- Ba₂WN₃ (space group P1̄): r²SCAN EFG tensor eigenvalue Vzz for W -22.1 ×10²¹ V/m², EFG asymmetry parameter η at the W site 0.73
- LaNi₂Ga (space group Pmma): r²SCAN EFG tensor eigenvalue Vzz for La -1.71 ×10²¹ V/m², EFG asymmetry parameter η at the La site 0.30, La quadrupolar coupling constant CQ (absolute value) 8.53 MHz, highest La NQR frequency 1.81 MHz, EFG tensor eigenvalue Vzz for Ga 4.70 ×10²¹ V/m², EFG asymmetry parameter η at the Ga site 0.39
- ordered CaCu₂Sn₀.₅Ge₁.₅ (space group P4̄m2): r²SCAN EFG tensor eigenvalue Vzz for Ca 1.17 ×10²¹ V/m², EFG asymmetry parameter η at the Ca site 0.15, Ca quadrupolar coupling constant CQ (absolute value) 1.15 MHz, highest Ca NQR frequency 0.247 MHz, EFG tensor eigenvalue Vzz for Sn -16.3 ×10²¹ V/m², EFG asymmetry parameter η at the Sn site 0.00
- Ba₃Cu₂O₅ (space group Immm): r²SCAN EFG tensor eigenvalue Vzz for Cu -2.02 ×10²¹ V/m², EFG asymmetry parameter η at the Cu site 0.44, Cu quadrupolar coupling constant CQ (absolute value) 10.7 MHz, highest Cu NQR frequency 5.53 MHz
- HfCo3B2 (space group P6/mmm): r²SCAN EFG tensor eigenvalue Vzz for Hf 4.60 ×10²¹ V/m², EFG asymmetry parameter η at the Hf site 0.00, Hf quadrupolar coupling constant CQ (absolute value) 375 MHz, highest Hf NQR frequency 80.3 MHz, EFG tensor eigenvalue Vzz for Co 2.87 ×10²¹ V/m², EFG asymmetry parameter η at the Co site 0.51
- Ba₃Mg₄In₄ (space group Immm): r²SCAN EFG tensor eigenvalue Vzz for Mg -0.48 ×10²¹ V/m², EFG asymmetry parameter η at the Mg site 0.32, Mg quadrupolar coupling constant CQ (absolute value) 2.33 MHz, highest Mg NQR frequency 0.685 MHz
- BaCu₂InS₄ (space group I4̄2m): r²SCAN EFG tensor eigenvalue Vzz for S -11.3 ×10²¹ V/m², EFG asymmetry parameter η at the S site 0.08, S quadrupolar coupling constant CQ (absolute value) 19.0 MHz, highest S NQR frequency 9.53 MHz
- CH6Cl3HgN (space group P32): r2SCAN+rVV10 EFG tensor eigenvalue Vzz for N 1.58 ×10²¹ V/m², EFG asymmetry parameter η at the N site 0.29, N quadrupolar coupling constant CQ (absolute value) 0.780 MHz, highest N NQR frequency 0.642 MHz, EFG tensor eigenvalue Vzz for C 4.46 ×10²¹ V/m², EFG asymmetry parameter η at the C site 0.01
- Ca₂Cu (space group C2/m): r²SCAN EFG tensor eigenvalue Vzz for Cu 3.22 ×10²¹ V/m², EFG asymmetry parameter η at the Cu site 0.63, Cu quadrupolar coupling constant CQ (absolute value) 17.1 MHz, highest Cu NQR frequency 9.11 MHz
- LaPd₂SnSb (space group P4/nmm): r²SCAN EFG tensor eigenvalue Vzz for La -0.08 ×10²¹ V/m², EFG asymmetry parameter η at the La site 0.00, La quadrupolar coupling constant CQ (absolute value) 0.414 MHz, highest La NQR frequency 0.089 MHz, EFG tensor eigenvalue Vzz for Sn 0.56 ×10²¹ V/m², EFG asymmetry parameter η at the Sn site 0.00
- LiOsO₂F₂ (space group P2₁/c): r²SCAN EFG tensor eigenvalue Vzz for Li 0.057 ×10²¹ V/m², Li quadrupolar coupling constant CQ (absolute value) 0.055 MHz, highest Li NQR frequency 0.028 MHz
- Nb₃NiAl₃Ge₂ (space group P6̄2m): r²SCAN EFG tensor eigenvalue Vzz for Nb -0.90 ×10²¹ V/m², EFG asymmetry parameter η at the Nb site 0.27, Nb quadrupolar coupling constant CQ (absolute value) 7.00 MHz, highest Nb NQR frequency 1.16 MHz, EFG tensor eigenvalue Vzz for Ni -0.39 ×10²¹ V/m², EFG asymmetry parameter η at the Ni site 0.00